We ran r²SCAN on cubic Pt₄YZn in No. 216 and found that its interband ε2 (0.5 eV) is 55, its interband ε2 (0.75 eV) is 51, its interband ε2 (1 eV) is 49, its interband ε2 (1.25 eV) is 32, its interband ε2 (1.5 eV) is 19 and its interband ε2 (2 eV) is 23.
We ran r²SCAN on Sr2MgCu3Ga4 in P-4m2 and found that its interband ε2 (3 eV) is 7.0 and its interband ε2 (5 eV) is 4.8.
We ran r²SCAN on Er3Pd20P6 in Fm-3m and found that its interband ε2 (3 eV) is 11 and its interband ε2 (5 eV) is 6.6.
We ran r²SCAN on hexagonal Ca₃Ga₃PdSn₂ in No. 189 and found that its interband ε2 (0.5 eV) is 16, its interband ε2 (0.75 eV) is 17, its interband ε2 (1 eV) is 31, its interband ε2 (1.25 eV) is 45, its interband ε2 (1.5 eV) is 31 and its interband ε2 (2 eV) is 25.
When tetragonal AuIr₂Mg₄ in No. 139 is calculated with r²SCAN, the interband ε2 (3 eV) is 14 and the interband ε2 (5 eV) is 4.2.
We ran r²SCAN on Ag2GaAl2 in P-3m1 and found that its interband ε2 (3 eV) is 6.8 and its interband ε2 (5 eV) is 2.1.
We ran r²SCAN on BaAg2In6 in P4/mmm and found that its interband ε2 (3 eV) is 9.6 and its interband ε2 (5 eV) is 1.8.
When orthorhombic AlBCr in No. 63 is calculated with r²SCAN, the interband ε2 (3 eV) is 19 and the interband ε2 (5 eV) is 14.
When orthorhombic Au₅PtZn₆ in No. 71 is calculated with r²SCAN, the interband ε2 (0.5 eV) is 58, the interband ε2 (0.75 eV) is 28, the interband ε2 (1 eV) is 16, the interband ε2 (1.25 eV) is 8.1, the interband ε2 (1.5 eV) is 5.3 and the interband ε2 (2 eV) is 5.1.
We ran r2SCAN+rVV10 on trigonal GeSb₄Te₄ in No. 164 and found that its interband ε2 (0.5 eV) is 28, its interband ε2 (0.75 eV) is 31, its interband ε2 (1 eV) is 44, its interband ε2 (1.25 eV) is 67, its interband ε2 (1.5 eV) is 73 and its interband ε2 (2 eV) is 47.
We ran r²SCAN on tetragonal Co₄ScSi₂ in No. 136 and found that its interband ε2 (3 eV) is 10 and its interband ε2 (5 eV) is 8.5.
When Sc4NBrCl4 in C2/m is calculated with r²SCAN, the interband ε2 (0.5 eV) is 0.66, the interband ε2 (0.75 eV) is 10, the interband ε2 (1 eV) is 6.8, the interband ε2 (1.25 eV) is 6.2, the interband ε2 (1.5 eV) is 8.5 and the interband ε2 (2 eV) is 8.4.
When orthorhombic B₂CoW₂ in No. 71 is calculated with r²SCAN, the interband ε2 (3 eV) is 17 and the interband ε2 (5 eV) is 14.
We ran r²SCAN on tetragonal FeO₃SSr₂ in No. 129 and found that its interband ε2 (3 eV) is 3.7 and its interband ε2 (5 eV) is 1.5.
We ran r²SCAN on hexagonal Ga₅Ta₆ in No. 194 and found that its interband ε2 (3 eV) is 16 and its interband ε2 (5 eV) is 11.
We ran r²SCAN on tetragonal Ba₂O₆PaPd in No. 123 and found that its interband ε2 (3 eV) is 0.80 and its interband ε2 (5 eV) is 3.7.
We ran r²SCAN on monoclinic Ag₆Al₅Zn in No. 12 and found that its interband ε2 (3 eV) is 13 and its interband ε2 (5 eV) is 2.6.
We ran r²SCAN on orthorhombic Al₂Au₄Y₃ in No. 38 and found that its interband ε2 (3 eV) is 11 and its interband ε2 (5 eV) is 6.6.
We ran r²SCAN on monoclinic Ca₂S₄SrY in No. 10 and found that its interband ε2 (0.5 eV) is 0.10, its interband ε2 (0.75 eV) is 0.04, its interband ε2 (1 eV) is 1.3, its interband ε2 (1.25 eV) is 1.0, its interband ε2 (1.5 eV) is 0.58 and its interband ε2 (2 eV) is 0.43.
We ran r²SCAN on hexagonal Al₄Ca₅GaSi₅ in No. 187 and found that its interband ε2 (3 eV) is 12 and its interband ε2 (5 eV) is 6.9.
When hexagonal C₁₅Re₅Tb₁₂ in No. 189 is calculated with r²SCAN, the interband ε2 (0.5 eV) is 12, the interband ε2 (0.75 eV) is 12, the interband ε2 (1 eV) is 12, the interband ε2 (1.25 eV) is 13, the interband ε2 (1.5 eV) is 18 and the interband ε2 (2 eV) is 14.
We ran r²SCAN on tetragonal N₂TiV in No. 123 and found that its interband ε2 (3 eV) is 5.7 and its interband ε2 (5 eV) is 8.3.
We ran r²SCAN on tetragonal BaCu₈P₄ in No. 87 and found that its interband ε2 (0.5 eV) is 26, its interband ε2 (0.75 eV) is 9.2, its interband ε2 (1 eV) is 7.9, its interband ε2 (1.25 eV) is 12, its interband ε2 (1.5 eV) is 13 and its interband ε2 (2 eV) is 10.
When tetragonal NiRh₄W₃ in No. 139 is calculated with r²SCAN, the interband ε2 (3 eV) is 30 and the interband ε2 (5 eV) is 11.
When SrCdGe in Pnma is calculated with r²SCAN, the interband ε2 (0.5 eV) is 5.9, the interband ε2 (0.75 eV) is 6.8, the interband ε2 (1 eV) is 9.6, the interband ε2 (1.25 eV) is 13, the interband ε2 (1.5 eV) is 19 and the interband ε2 (2 eV) is 24.
We ran r²SCAN on Ag2Au9Ge in P4/mmm and found that its interband ε2 (0.5 eV) is 160, its interband ε2 (0.75 eV) is 76, its interband ε2 (1 eV) is 40, its interband ε2 (1.25 eV) is 23, its interband ε2 (1.5 eV) is 16 and its interband ε2 (2 eV) is 11.
We ran r2SCAN+rVV10 on monoclinic IrSe₄Sn in No. 12 and found that its interband ε2 (0.5 eV) is 26, its interband ε2 (0.75 eV) is 14, its interband ε2 (1 eV) is 9.2, its interband ε2 (1.25 eV) is 4.0, its interband ε2 (1.5 eV) is 2.7 and its interband ε2 (2 eV) is 3.5.
When hexagonal AlScY in No. 189 is calculated with r²SCAN, the interband ε2 (3 eV) is 7.4 and the interband ε2 (5 eV) is 5.8.
When cubic antiperovskite manganese copper nitride is calculated with r²SCAN, the interband ε2 (3 eV) is 14 and the interband ε2 (5 eV) is 9.0.
When BaNi2Ge in Pmmn is calculated with r²SCAN, the interband ε2 (3 eV) is 8.5 and the interband ε2 (5 eV) is 5.0.
When hexagonal ordered Mg₀.₆₂₅Zn₀.₃₇₅ in No. 193 is calculated with r²SCAN, the interband ε2 (0.5 eV) is 187, the interband ε2 (0.75 eV) is 155, the interband ε2 (1 eV) is 93, the interband ε2 (1.25 eV) is 62, the interband ε2 (1.5 eV) is 36 and the interband ε2 (2 eV) is 16.
We ran r²SCAN on orthorhombic CaInIrSn in No. 36 and found that its interband ε2 (3 eV) is 12 and its interband ε2 (5 eV) is 7.6.